{"formula": "tetragonal Ca₂Zn₄GaSi₃", "sg": "P4̄m2", "xc": "DFT (r2SCAN)", "imaginary dielectric function ε_2 (interband only) at 0.5 eV": 22, "imaginary dielectric function ε_2 (interband only) at 0.75 eV": 18, "imaginary dielectric function ε_2 (interband only) at 1 eV": 13, "imaginary dielectric function ε_2 (interband only) at 1.25 eV": 11, "imaginary dielectric function ε_2 (interband only) at 1.5 eV": 11, "imaginary dielectric function ε_2 (interband only) at 2 eV": 19}
{"formula": "monoclinic Mg₂Pd₂Al₃", "sg": "C2/m", "xc": "DFT (r2SCAN)", "imaginary dielectric function ε_2 (interband only) at 0.5 eV": 57, "imaginary dielectric function ε_2 (interband only) at 0.75 eV": 38, "imaginary dielectric function ε_2 (interband only) at 1 eV": 28, "imaginary dielectric function ε_2 (interband only) at 1.25 eV": 26, "imaginary dielectric function ε_2 (interband only) at 1.5 eV": 21, "imaginary dielectric function ε_2 (interband only) at 2 eV": 20}
{"formula": "cubic Pa₂Ir₆B", "sg": "Fm3̄m", "xc": "DFT (r2SCAN)", "imaginary dielectric function ε_2 (interband only) at 0.5 eV": 20, "imaginary dielectric function ε_2 (interband only) at 0.75 eV": 43, "imaginary dielectric function ε_2 (interband only) at 1 eV": 46, "imaginary dielectric function ε_2 (interband only) at 1.25 eV": 34, "imaginary dielectric function ε_2 (interband only) at 1.5 eV": 23, "imaginary dielectric function ε_2 (interband only) at 2 eV": 24}
{"formula": "tetragonal Ba₂Zn₃InGa₄", "sg": "P4̄m2", "xc": "DFT (r2SCAN)", "imaginary dielectric function ε_2 (interband only) at 3 eV": 16, "imaginary dielectric function ε_2 (interband only) at 5 eV": 5.1}
{"formula": "Sr2CaPt4Sb3", "sg": "P-4m2", "xc": "DFT (r2SCAN)", "imaginary dielectric function ε_2 (interband only) at 3 eV": 9.3, "imaginary dielectric function ε_2 (interband only) at 5 eV": 6.1}
{"formula": "orthorhombic SrLaGa", "sg": "Pnma", "xc": "DFT (r2SCAN)", "imaginary dielectric function ε_2 (interband only) at 0.5 eV": 23, "imaginary dielectric function ε_2 (interband only) at 0.75 eV": 27, "imaginary dielectric function ε_2 (interband only) at 1 eV": 26, "imaginary dielectric function ε_2 (interband only) at 1.25 eV": 27, "imaginary dielectric function ε_2 (interband only) at 1.5 eV": 29, "imaginary dielectric function ε_2 (interband only) at 2 eV": 22}
{"formula": "hexagonal Re₆CoPd", "sg": "P6̄m2", "xc": "DFT (r2SCAN)", "imaginary dielectric function ε_2 (interband only) at 0.5 eV": 92, "imaginary dielectric function ε_2 (interband only) at 0.75 eV": 61, "imaginary dielectric function ε_2 (interband only) at 1 eV": 43, "imaginary dielectric function ε_2 (interband only) at 1.25 eV": 38, "imaginary dielectric function ε_2 (interband only) at 1.5 eV": 35, "imaginary dielectric function ε_2 (interband only) at 2 eV": 28}
{"formula": "tetragonal HfNi₄Si₂", "sg": "P4₂/mnm", "xc": "DFT (r2SCAN)", "imaginary dielectric function ε_2 (interband only) at 0.5 eV": 122, "imaginary dielectric function ε_2 (interband only) at 0.75 eV": 57, "imaginary dielectric function ε_2 (interband only) at 1 eV": 29, "imaginary dielectric function ε_2 (interband only) at 1.25 eV": 28, "imaginary dielectric function ε_2 (interband only) at 1.5 eV": 30, "imaginary dielectric function ε_2 (interband only) at 2 eV": 16}
{"formula": "La2Pd4AgAs3", "sg": "P-4m2", "xc": "DFT (r2SCAN)", "imaginary dielectric function ε_2 (interband only) at 0.5 eV": 62, "imaginary dielectric function ε_2 (interband only) at 0.75 eV": 27, "imaginary dielectric function ε_2 (interband only) at 1 eV": 22, "imaginary dielectric function ε_2 (interband only) at 1.25 eV": 17, "imaginary dielectric function ε_2 (interband only) at 1.5 eV": 17, "imaginary dielectric function ε_2 (interband only) at 2 eV": 12}
{"formula": "Ti4Sn2CO", "sg": "P-3m1", "xc": "DFT (r2SCAN)", "imaginary dielectric function ε_2 (interband only) at 0.5 eV": 73, "imaginary dielectric function ε_2 (interband only) at 0.75 eV": 35, "imaginary dielectric function ε_2 (interband only) at 1 eV": 29, "imaginary dielectric function ε_2 (interband only) at 1.25 eV": 23, "imaginary dielectric function ε_2 (interband only) at 1.5 eV": 23, "imaginary dielectric function ε_2 (interband only) at 2 eV": 16}
{"formula": "tetragonal Ta₂Ni₂Ru", "sg": "P4/mbm", "xc": "DFT (r2SCAN)", "imaginary dielectric function ε_2 (interband only) at 0.5 eV": 63, "imaginary dielectric function ε_2 (interband only) at 0.75 eV": 50, "imaginary dielectric function ε_2 (interband only) at 1 eV": 37, "imaginary dielectric function ε_2 (interband only) at 1.25 eV": 26, "imaginary dielectric function ε_2 (interband only) at 1.5 eV": 22, "imaginary dielectric function ε_2 (interband only) at 2 eV": 23}
{"formula": "monoclinic Sc₂Pd₂Al", "sg": "C2/c", "xc": "DFT (r2SCAN)", "imaginary dielectric function ε_2 (interband only) at 3 eV": 9.3, "imaginary dielectric function ε_2 (interband only) at 5 eV": 8.2}
{"formula": "tetragonal Sr₂Cu₄AgGe₃", "sg": "P4̄m2", "xc": "DFT (r2SCAN)", "imaginary dielectric function ε_2 (interband only) at 3 eV": 8.1, "imaginary dielectric function ε_2 (interband only) at 5 eV": 6.4}
{"formula": "orthorhombic CaPdAl", "sg": "Imma", "xc": "DFT (r2SCAN)", "imaginary dielectric function ε_2 (interband only) at 3 eV": 5.9, "imaginary dielectric function ε_2 (interband only) at 5 eV": 6.2}
{"formula": "tetragonal ordered Hf₀.₅Zr₂.₅Zn₂", "sg": "P4/mmm", "xc": "DFT (r2SCAN)", "imaginary dielectric function ε_2 (interband only) at 0.5 eV": 53, "imaginary dielectric function ε_2 (interband only) at 0.75 eV": 51, "imaginary dielectric function ε_2 (interband only) at 1 eV": 32, "imaginary dielectric function ε_2 (interband only) at 1.25 eV": 24, "imaginary dielectric function ε_2 (interband only) at 1.5 eV": 24, "imaginary dielectric function ε_2 (interband only) at 2 eV": 25}
{"formula": "tetragonal IrAuZn₂", "sg": "P4/mmm", "xc": "DFT (r2SCAN)", "imaginary dielectric function ε_2 (interband only) at 0.5 eV": 35, "imaginary dielectric function ε_2 (interband only) at 0.75 eV": 31, "imaginary dielectric function ε_2 (interband only) at 1 eV": 36, "imaginary dielectric function ε_2 (interband only) at 1.25 eV": 26, "imaginary dielectric function ε_2 (interband only) at 1.5 eV": 22, "imaginary dielectric function ε_2 (interband only) at 2 eV": 19}
{"formula": "cubic EuZn₁₃", "sg": "Fm3̄c", "xc": "DFT (r2SCAN)", "imaginary dielectric function ε_2 (interband only) at 3 eV": 22, "imaginary dielectric function ε_2 (interband only) at 5 eV": 3.9}
{"formula": "hexagonal CsPdH₃", "sg": "P6₃/mmc", "xc": "DFT (r2SCAN)", "imaginary dielectric function ε_2 (interband only) at 0.5 eV": 25, "imaginary dielectric function ε_2 (interband only) at 0.75 eV": 3.9, "imaginary dielectric function ε_2 (interband only) at 1 eV": 1.4, "imaginary dielectric function ε_2 (interband only) at 1.25 eV": 0.72, "imaginary dielectric function ε_2 (interband only) at 1.5 eV": 0.45, "imaginary dielectric function ε_2 (interband only) at 2 eV": 0.27}
{"formula": "orthorhombic Ba₂Au₃P", "sg": "Pmm2", "xc": "DFT (r2SCAN)", "imaginary dielectric function ε_2 (interband only) at 0.5 eV": 9.1, "imaginary dielectric function ε_2 (interband only) at 0.75 eV": 11, "imaginary dielectric function ε_2 (interband only) at 1 eV": 10, "imaginary dielectric function ε_2 (interband only) at 1.25 eV": 14, "imaginary dielectric function ε_2 (interband only) at 1.5 eV": 12, "imaginary dielectric function ε_2 (interband only) at 2 eV": 8.0}
{"formula": "rhombohedral Mg₄AgZn₃", "sg": "R3̄m", "xc": "DFT (r2SCAN)", "imaginary dielectric function ε_2 (interband only) at 3 eV": 5.2, "imaginary dielectric function ε_2 (interband only) at 5 eV": 1.5}
{"formula": "Ca2AgGe2", "sg": "C2/m", "xc": "DFT (r2SCAN)", "imaginary dielectric function ε_2 (interband only) at 3 eV": 15, "imaginary dielectric function ε_2 (interband only) at 5 eV": 5.8}
{"formula": "monoclinic PdPtZn₄", "sg": "C2/m", "xc": "DFT (r2SCAN)", "imaginary dielectric function ε_2 (interband only) at 0.5 eV": 41, "imaginary dielectric function ε_2 (interband only) at 0.75 eV": 19, "imaginary dielectric function ε_2 (interband only) at 1 eV": 21, "imaginary dielectric function ε_2 (interband only) at 1.25 eV": 15, "imaginary dielectric function ε_2 (interband only) at 1.5 eV": 11, "imaginary dielectric function ε_2 (interband only) at 2 eV": 7.8}
{"formula": "WIr2", "sg": "Pnma", "xc": "DFT (r2SCAN)", "imaginary dielectric function ε_2 (interband only) at 0.5 eV": 89, "imaginary dielectric function ε_2 (interband only) at 0.75 eV": 69, "imaginary dielectric function ε_2 (interband only) at 1 eV": 47, "imaginary dielectric function ε_2 (interband only) at 1.25 eV": 34, "imaginary dielectric function ε_2 (interband only) at 1.5 eV": 33, "imaginary dielectric function ε_2 (interband only) at 2 eV": 34}
{"formula": "tetragonal Y₂Rh₅P₂", "sg": "P4/mmm", "xc": "DFT (r2SCAN)", "imaginary dielectric function ε_2 (interband only) at 0.5 eV": 26, "imaginary dielectric function ε_2 (interband only) at 0.75 eV": 48, "imaginary dielectric function ε_2 (interband only) at 1 eV": 42, "imaginary dielectric function ε_2 (interband only) at 1.25 eV": 37, "imaginary dielectric function ε_2 (interband only) at 1.5 eV": 35, "imaginary dielectric function ε_2 (interband only) at 2 eV": 25}
{"formula": "MgCo2Al9", "sg": "P6/mmm", "xc": "DFT (r2SCAN)", "imaginary dielectric function ε_2 (interband only) at 0.5 eV": 24, "imaginary dielectric function ε_2 (interband only) at 0.75 eV": 34, "imaginary dielectric function ε_2 (interband only) at 1 eV": 36, "imaginary dielectric function ε_2 (interband only) at 1.25 eV": 40, "imaginary dielectric function ε_2 (interband only) at 1.5 eV": 23, "imaginary dielectric function ε_2 (interband only) at 2 eV": 26}
{"formula": "tetragonal NbNi₅Ga₄", "sg": "P4/mmm", "xc": "DFT (r2SCAN)", "imaginary dielectric function ε_2 (interband only) at 0.5 eV": 53, "imaginary dielectric function ε_2 (interband only) at 0.75 eV": 26, "imaginary dielectric function ε_2 (interband only) at 1 eV": 14, "imaginary dielectric function ε_2 (interband only) at 1.25 eV": 10, "imaginary dielectric function ε_2 (interband only) at 1.5 eV": 11, "imaginary dielectric function ε_2 (interband only) at 2 eV": 11}
{"formula": "triclinic Pd₂CuZn₈", "sg": "P1̄", "xc": "DFT (r2SCAN)", "imaginary dielectric function ε_2 (interband only) at 3 eV": 11, "imaginary dielectric function ε_2 (interband only) at 5 eV": 5.9}
{"formula": "orthorhombic HfPt₂Al₃", "sg": "Pmc2₁", "xc": "DFT (r2SCAN)", "imaginary dielectric function ε_2 (interband only) at 3 eV": 12, "imaginary dielectric function ε_2 (interband only) at 5 eV": 8.0}
{"formula": "orthorhombic Y₄InCBi", "sg": "Cmcm", "xc": "DFT (r2SCAN)", "imaginary dielectric function ε_2 (interband only) at 3 eV": 12, "imaginary dielectric function ε_2 (interband only) at 5 eV": 8.2}
{"formula": "monoclinic ScPtGaGe", "sg": "C2/m", "xc": "DFT (r2SCAN)", "imaginary dielectric function ε_2 (interband only) at 3 eV": 17, "imaginary dielectric function ε_2 (interband only) at 5 eV": 10}
{"formula": "tetragonal LaScIn", "sg": "P4/nmm", "xc": "DFT (r2SCAN)", "imaginary dielectric function ε_2 (interband only) at 0.5 eV": 34, "imaginary dielectric function ε_2 (interband only) at 0.75 eV": 28, "imaginary dielectric function ε_2 (interband only) at 1 eV": 30, "imaginary dielectric function ε_2 (interband only) at 1.25 eV": 31, "imaginary dielectric function ε_2 (interband only) at 1.5 eV": 23, "imaginary dielectric function ε_2 (interband only) at 2 eV": 18}
{"formula": "monoclinic La₂NiGa", "sg": "P2₁/m", "xc": "DFT (r2SCAN)", "imaginary dielectric function ε_2 (interband only) at 3 eV": 11, "imaginary dielectric function ε_2 (interband only) at 5 eV": 4.8}